C18H11BF2N2O2 [P21] | r2SCAN+rVV10 | distance to the convex hull 261 meV per atom | cohesive energy Ec 5.52 eV per atom | crystal density 1.61 g/cm³
delafossite PtCoO2(0001)/NaCl-type NaH(100) interface | r2SCAN+rVV10 | minimum atom–atom distance between film and substrate 1.57 Å | interface dipole (ID) 4.64 eV
cubic Ni4CuSe8 [F-43m, No. 216] | r2SCAN | bulk modulus 64 GPa
hexagonal Nb3TiO6 [P6322, No. 182] | r2SCAN+U | theoretical min. direct gap 0.70 eV | theoretical SOC-corrected band gap 0.64 eV
monoclinic CoSrF6 [C2/m, No. 12] | r2SCAN+U (remark: has imaginary modes) | min. phonon freq. (imag. as negative) -42 cm⁻¹ | phonon cut-off frequency ν_max 706 cm⁻¹ | frequency of the highest longitudinal optical (LO) mode at the Γ point 693 cm⁻¹
black elemental phosphorus [Cmce, No. 64], C on a lattice site, in the growth that favours it most | r2SCAN+rVV10 with HSE06 band edges | ΔHf (EF = E_VBM + Eg/2) 1.71 eV
orthorhombic Cu2RaO3 [Cmmm, No. 65] | r2SCAN+U | E_f -1.46 eV per atom
monoclinic MoP2O7 [P21/c, No. 14] | r2SCAN+U | Vzz(Mo) -12.8 ×10²¹ V/m² | η of the EFG at Mo 0.14 | magnitude of e²qQ/h at the Mo site 6.83 MHz | position of the highest-frequency peak in the molybdenum NQR spectrum 2.04 MHz